Simulation summary

We ran r2SCAN with HSE06 band edges on a copper monovacancy in rhombohedral CuSr2O2Br (R-3m) and found that its unpaired electron count at charge 0 is 1 and its unpaired electron count at charge -1 is 0.00.